With r²SCAN, we obtain for Ca2Zn2Ga (Immm) an interband ε_2 at 0.5 eV of 27, an interband ε_2 at 0.75 eV of 33, an interband ε_2 at 1 eV of 23, an interband ε_2 at 1.25 eV of 38, an interband ε_2 at 1.5 eV of 33 and an interband ε_2 at 2 eV of 18.

Calculations on SbTe (Imm2, orthorhombic) with r²SCAN+rVV10 yield an interband ε_2 at 0.5 eV of 61, an interband ε_2 at 0.75 eV of 36, an interband ε_2 at 1 eV of 36, an interband ε_2 at 1.25 eV of 39, an interband ε_2 at 1.5 eV of 34 and an interband ε_2 at 2 eV of 22.

Calculations on Rh₂Sb (Fm3̄m, cubic) with r²SCAN yield an interband ε_2 at 0.5 eV of 15, an interband ε_2 at 0.75 eV of 18, an interband ε_2 at 1 eV of 17, an interband ε_2 at 1.25 eV of 17, an interband ε_2 at 1.5 eV of 20 and an interband ε_2 at 2 eV of 19.

Calculations on La2Ag6Zn3 (P-62m) with r²SCAN yield an interband ε_2 at 3 eV of 7.7 and an interband ε_2 at 5 eV of 6.4.

With r²SCAN, we obtain for Hf (P6₃/mmc, hexagonal) an interband ε_2 at 0.5 eV of 49, an interband ε_2 at 0.75 eV of 46, an interband ε_2 at 1 eV of 39, an interband ε_2 at 1.25 eV of 35, an interband ε_2 at 1.5 eV of 24 and an interband ε_2 at 2 eV of 14.

Calculations on InAgCs₂At₆ (Fm3̄m, cubic) with r²SCAN+rVV10 yield an interband ε_2 at 3 eV of 2.5 and an interband ε_2 at 5 eV of 3.8.

Calculations on TaEu₃As₃O (Pnma, orthorhombic) with r²SCAN+rVV10 yield an interband ε_2 at 3 eV of 7.7 and an interband ε_2 at 5 eV of 5.6.

With r²SCAN, we obtain for GaMgSc₂ (Fm3̄m, cubic) an interband ε_2 at 0.5 eV of 0.38, an interband ε_2 at 0.75 eV of 31, an interband ε_2 at 1 eV of 21, an interband ε_2 at 1.25 eV of 36, an interband ε_2 at 1.5 eV of 31 and an interband ε_2 at 2 eV of 19.